First-principles data

We ran r2SCAN shifted to the HSE06 gap on KOH·H2O [P21/c] and found that its long-wavelength index of refraction is 1.50, its high-frequency dielectric constant ε∞ is 2.24, its index of refraction at 589 nm is 1.51, its double refraction at long wavelengths is 0.029, its Δn at 589 nm is 0.030 and its Abbe no. is 73. When ordered BaMg0.5Cd0.5Zn2Au2 [C2/m] (in the Ba2MgInAu4Zn4 lattice) is calculated with DFT (PBEsol) (remark: without LO-TO splitting), the highest Γ-point phonon frequency is 222 1/cm. We ran r2SCAN+SOC on Cr6MoV5 [Cmmm] and found that its MAE per unit volume is 0.012 MJ/m³, its magnetic anisotropy ΔE is 0.0010 meV per magnetic atom and its μ₀M_spin is 0.25 T. When ZnIn4Ga [I422] is calculated with DFT (r2SCAN), the shear modulus G is 6.4 GPa, the E is 18.5 GPa, the Poisson ratio is 0.44, the ρ is 7.15 g cm⁻³, the bulk modulus is 47.5 GPa and the universal anisotropy is 1.6. We ran r2SCAN+rVV10 on caesium arsenide (Cs3As) [P63cm] and found that its ⟨V_Bader⟩(Cs) is 42.0 Å^3 and its ⟨V_Bader⟩(As) is 55.7 Å^3. We ran DFT (r2SCAN) on La3IrPt [C2/m] (remark: metallic, and in good metals electrons carry most of the heat) and found that its Pugh's ratio B/G is 3.15, its longitudinal speed of sound is 3.04 km s⁻¹, its transverse acoustic velocity is 1.44 km s⁻¹, its average elastic wave velocity vm is 1.62 km s⁻¹, its Debye temperature is 153 K and its minimum lattice thermal conductivity is 0.33 W m⁻¹ K⁻¹. We ran r2SCAN+D3(BJ) on ZrClBr2 [Cmcm] and found that its volume per atom is 29.4 Å3/atom. We ran DFT (r2SCAN) on ZnAuIrHf [I-4m2] and found that its ηQ(Hf) is 0.00, its principal EFG component Vzz at the Zn site is 1.21 ×10²¹ V/m² and its ηQ(Zn) is 0.00. We ran DFT (r2SCAN) on the (11-20) surface of CuPt-ordered Ga2AsP [R3m] (ending in Ga2AsP over Ga2AsP) and found that its surface energy is 0.79 J m⁻². We ran r2SCAN+SOC on p-type transport in Al3O3N [R-3m] and found that its maximum power factor per unit relaxation time (PF/τ) at 300 K is 30 ×10¹⁰ W/(m K² s), its maximum power factor per unit relaxation time (PF/τ) at 600 K is 70 ×10¹⁰ W/(m K² s) and its maximum power factor per unit relaxation time (PF/τ) at 900 K is 91 ×10¹⁰ W/(m K² s). When Nb2RuAg3 [P63/mmc] is calculated with DFT (PBEsol), the density of states N(E) averaged over approximately EF ± 0.4 eV is 1.052 states/eV per atom, the arithmetic mean of the Voigt and Reuss shear moduli is 47.38 GPa, the isotropic Young's modulus in the Voigt–Reuss–Hill (VRH) scheme is 130.2 GPa, the elastic constant C11 is 271.2 GPa, the elastic constant C12 is 192.0 GPa and the elastic constant C13 is 103.5 GPa. When neutral Ca on the La site in CoLa2CaO6 [R-3] (relative to the pure elements, supercell of 30 atoms) is calculated with r2SCAN+rVV10 (remark: doubtful: it includes the strain energy of another functional's geometry), the energy of formation is 3.07 eV. When N replacing S in SnGa4S7 [Pc] (Wyckoff site 2a, (x, y, z) = (0.22, 0.24, 0.93), atomic chemical potentials minimizing the defect formation energy) is calculated with r2SCAN with HSE06 band edges (remark: further charges may be stable), the defect formation energy E^f for a mid-gap Fermi level is 1.48 eV. When ordered NaI0.8Br0.2 [I4/mmm] is calculated with r2SCAN+rVV10, the density of states effective mass for electrons is 0.30 m_0, the Nc at 300 K is 4.1e+18 cm^-3, the splitting between the lowest and second-lowest conduction bands is 0.88 eV, the valence-band hole effective mass is 2.3 m_0, the m*_DOS,h is 4.8 m_0 and the effective DOS Nv (T = 300 K) is 2.6e+20 cm^-3. When AlSr3P3 [Pnma] is calculated with r2SCAN+rVV10, the shear modulus G is 30.1 GPa, the E is 74.7 GPa, the Poisson ratio is 0.24, the ρ is 3.48 g cm⁻³, the bulk modulus is 47.2 GPa and the universal anisotropy is 0.21. When Pd6Si5 [P21/m] is calculated with DFT (r2SCAN), the elastic tensor component C44 is 77.9 GPa, the elastic tensor component C55 is 52.8 GPa, the elastic tensor component C66 is 85.8 GPa, the elastic tensor component C15 is -12.5 GPa, the elastic tensor component C25 is 0.4 GPa and the elastic tensor component C35 is 1.7 GPa. When VHfTaC3 [P-3m1] is calculated with PET-OMAD-S (machine-learned potential), the min. optical phonon freq. at Γ (imag. as negative) is 73.48 1/cm. When a F interstitial in CuSrSF [P4/nmm] is calculated with r2SCAN with HSE06 band edges (remark: further charges may be stable), the transition level ε(-/0) measured from the VBM is 0.57 eV and the transition level ε(-/0) measured down from the CBM is 2.30 eV. When CoRuTa [P63/mmc] (ε = +3% along [0001], all other strain components zero) is calculated with DFT (PBEsol) (remark: without LO-TO splitting), the highest Γ-point phonon frequency is 251 1/cm. We ran G0W0+BSE on Sc2Si4O11 [P-1] (+1.6% uniaxial strain along [100], other dimensions held) and found that its Eb^exc of the direct-exciton ground state is 1.745 eV, its lowest dipole-allowed exciton energy is 6.322 eV and its n_BSE(589 nm) is 1.619. When MgHfZn2 [P4/mmm] is calculated with DFT (r2SCAN), the heat of formation is -0.15 eV/atom. When lithium pentafluoroorthotellurate (LiTeOF5) [P1] is calculated with r2SCAN+rVV10, the ρ is 4.17 g cm⁻³, the energy relative to competing phases is 29 meV/atom and the E_coh is 3.66 eV/atom. We ran r2SCAN+rVV10 on palladium disulfide (PdS2) [C2/m] and found that its elastic tensor component C44 is 57.4 GPa, its elastic tensor component C55 is 16.8 GPa, its elastic tensor component C66 is 2.8 GPa, its elastic tensor component C15 is 1.0 GPa, its elastic tensor component C25 is -5.1 GPa and its elastic tensor component C35 is -3.2 GPa. When BiTlBa [P3m1] is calculated with r2SCAN shifted to the HSE06 gap+SOC, the RI at 589 nm (polarization ⊥ c) is 3.56 and the nc(589 nm) is 3.55. When NiMnAs [Pnma] is calculated with DFT (r2SCAN), the elastic tensor component C11 is 177 GPa, the elastic tensor component C12 is 80.6 GPa, the elastic tensor component C13 is 85.3 GPa, the elastic tensor component C22 is 184 GPa, the elastic tensor component C23 is 113 GPa and the elastic tensor component C33 is 220 GPa. We ran r2SCAN+rVV10 shifted to the HSE06 gap on IrTb6Br10 [P-1] (remark: 4f levels left out) and found that its computed optical absorption onset relative to Eg is 0.09 eV, its absorption coefficient at 589 nm from direct transitions is 16 per μm and its ideal PCE at 0.5 μm absorber thickness (direct transitions only) is 8.5 %. When the (100) surface of TiRhPtZn [I-4m2] (10.0 Å film) is calculated with AM05, the E_vac − EF is 4.24 eV. When As replacing S in zinc hexathiohypodiphosphate (Zn2P2S6) [C2/m] (8j, frac. coords. 0.25 0.33 0.25) is calculated with r2SCAN+rVV10 with HSE06 band edges (remark: further charges may be stable), the ZPL of the conduction-band-to-defect transition (initial charge state 0) is 1.95 eV, the relaxation energy for electron capture in charge state 0 is 0.45 eV, the average phonon energy for electron capture in charge state 0 is 34 meV, the lower bound on the Huang–Rhys factor S for electron capture in charge state 0 is 13.0, the classical ΔEb for nonradiative electron capture at charge 0 is 1.27 eV and the emission peak energy for radiative electron capture in charge state 0 is 1.51 eV. We ran r2SCAN+rVV10 on Ag2LiAsSe4 [I-4] and found that its electron mass m* in the basal (ab) plane is 0.33 m_0 and its electron effective mass along the c axis is 0.36 m_0. When AlInTeS5 [P1] is calculated with DD-RSH-CAM+SOC, the computed direct band gap is 2.800 eV. We ran DFT (r2SCAN) on SnAl2O5 [Pnnm] and found that its ρ is 4.19 g cm⁻³, its energy relative to competing phases is 224 meV/atom and its E_coh is 5.63 eV/atom. We ran DFT (r2SCAN) on Zr6CN2 [P-31m] and found that its density of states N(E) averaged over approximately EF ± 0.4 eV is 0.750 states/eV per atom.